Calculated properties

Q: What does PBEsol+DMFT give for hexagonal SnV [P6/mmm, #191] (under biaxial strain of +2% in the (10-10) plane, other dimensions fixed)?
A: The electronic specific heat coefficient is 8.274 mJ/(mol K²).

Task: estimate the PBEsol+DMFT result for Zr3NiO [Cmcm] (+2% biaxial strain in the (001) plane).
Answer: electronic specific heat coefficient 9.185 mJ/(mol K²)

Q: What does PBEsol+DMFT give for trigonal Cu$_{3}$Mg$_{3}$S$_{4}$Te$_{2}$ [P3m1, #156]?
A: The electronic specific heat coefficient is 17.09 mJ/(mol K²).

Task: estimate the PBEsol+DMFT result for Na2Ni3 [C2/m].
Answer: electronic specific heat coefficient 87.20 mJ/(mol K²)

Task: estimate the PBEsol+DMFT result for rhombohedral Co$_{10}$MoAl [R-3, #148].
Answer: electronic specific heat coefficient 107.59 mJ/(mol K²)

Task: estimate the PBEsol+DMFT result for V2CP MAX phase [P63/mmc].
Answer: electronic specific heat coefficient 5.212 mJ/(mol K²)

Task: estimate the PBEsol+DMFT result for hexagonal titanium monoxide (TiO) [P-62m, #189] ((0001) biaxial strain, ε = +1.5%).
Answer: electronic specific heat coefficient 0.624 mJ/(mol K²)

Q: What does PBEsol+DMFT give for the (110) surface of La2IrPd [Fm-3m] (10.1 Å film)?
A: The electronic specific heat coefficient is 6.612 mJ/(mol K²).